First-principles data

compound	space group	method	remark	result
GaScY	Pnma	DFT-PBEsol	-	unit cell volume (Z = 4) 275.2 Å³
Li<sub>2</sub>KSb	Pmmn	DFT-r2SCAN	-	unit cell volume (8 atoms) 220.3 Å³
Ni<sub>4</sub>Pt<sub>2</sub>CoMnMo<sub>8</sub>	I4/mmm	DFT-r2SCAN	-	unit-cell volume (32 atoms) 432.7 Å³
Bi<sub>3</sub>BaPo<sub>6</sub>	R-3m	r2SCAN+rVV10	-	unit cell volume (hexagonal axes) 1147 Å³; number of atoms in the cell 30
SnGaAuS<sub>4</sub>	I-4	r2SCAN+SOC	-	cell volume (14 atoms) 330.6 Å³
Ir<sub>2</sub>Ti<sub>6</sub>TaHf<sub>3</sub>	R3m	DFT-r2SCAN	-	volume of the unit cell (hexagonal axes, Z = 3) 634.7 Å³; volume per atom 17.63 Å³
orthorhombic ZnSiN2	Pna21	PET-OMat-S (machine-learned potential)	-	unit cell volume 169.2 Å³; number of formula units Z 4
MgCuAl	Imma	DFT-r2SCAN	-	unit cell volume (Z = 4) 186.1 Å³
SrGaC3	P6/mmm	DFT-r2SCAN	-	cell volume 152.3 Å³; number of atoms in the cell 10
TiSiC<sub>2</sub>	P3m1	PET-OMat-S (machine-learned potential)	-	cell volume 94.92 Å³; number of formula units Z 2; volume per atom 11.86 Å³
WHfSi	P4/nmm	PET-OMat-S (machine-learned potential)	-	unit cell volume (6 atoms) 102.5 Å³; volume per atom 17.08 Å³
bismuth orthoniobate	Cmmm	SevenNet-l3i5 (machine-learned potential)	-	unit cell volume (12 atoms) 175.1 Å³; volume per atom 14.59 Å³
MoSTe	F-43m	DFT-PBEsol	-	volume of the conventional unit cell (Z = 16) 1043 Å³
Ge<sub>7</sub>Sn	Cm	PBE+D3	-	cell volume V 406.3 Å³; number of formula units Z 2
copper(II) molybdate-III	-	DFT-HSE06	not the ground state	unit cell volume (Z = 2) 137.7 Å³; volume per atom 11.47 Å³
Ga4TeSeS2	R3m	SevenNet-0+D3(BJ) (machine-learned potential)	-	unit cell volume (hexagonal axes) 576.8 Å³; number of formula units Z 3
La2FeAlO6	P4/mmm	SevenNet-0 (machine-learned potential)	-	unit-cell volume (10 atoms) 116.9 Å³; volume per atom 11.69 Å³
Al<sub>2</sub>InPd<sub>9</sub>	P4/mmm	DFT-r2SCAN	-	unit cell volume (12 atoms) 180.0 Å³
Al<sub>3</sub>Hf<sub>5</sub>C	P6<sub>3</sub>/mcm	DFT-r2SCAN	-	unit cell volume 324.4 Å³; number of formula units Z 2
PbNaSb	F-43m	DFT-PBEsol	-	unit cell volume 403.1 Å³; number of formula units Z 4
Al<sub>2</sub>Ga<sub>5</sub>SbAs<sub>6</sub>	R3m	SevenNet-0 (machine-learned potential)	-	conventional cell volume (hexagonal axes) 1033 Å³; number of formula units Z 3
InSb3Se2Te4	Pm	PBE+D3(BJ)	-	cell volume 291.8 Å³; number of formula units Z 1
Sn<sub>2</sub>Cd<sub>2</sub>Sb<sub>3</sub>As	C2	HSE06+D3	-	volume of the conventional unit cell 504.2 Å³; number of atoms in the cell 16
Zn<sub>3</sub>MgS<sub>2</sub>Se<sub>2</sub>	R3m	AM05	-	unit cell volume (hexagonal axes) 523.8 Å³; number of formula units Z 3
distrontium copper trioxide	Immm	DFT-PBEsol	-	volume of the conventional unit cell 170.2 Å³; number of atoms in the cell 12
Ir<sub>4</sub>Cu<sub>3</sub>Ge<sub>2</sub>	P-3m1	MACE-MPA-0 (machine-learned potential)	-	cell volume V (9 atoms) 121.9 Å³
Si4GeC3	P-43m	DFT (LDA)	-	unit cell volume (8 atoms) 98.09 Å³; volume per atom 12.26 Å³
InLi	Pm-3m	CHGNet 0.3.0 (machine-learned potential)	-	unit-cell volume 39.29 Å³; number of formula units Z 1
Fe4Al	I4/m	DFT-PBEsol	-	cell volume V (10 atoms) 114.6 Å³; volume per atom 11.46 Å³
HfVI6	P-31m	r2SCAN+U	-	cell volume 329.0 Å³; number of formula units Z 1
GaInZn<sub>2</sub>MgO<sub>6</sub>	Pm	DFT (LDA)	-	unit-cell volume (22 atoms) 255.2 Å³
B1 americium monophosphide	-	DFT-r2SCAN	-	unit cell volume 193.2 Å³; number of atoms in the cell 8; volume per atom 24.15 Å³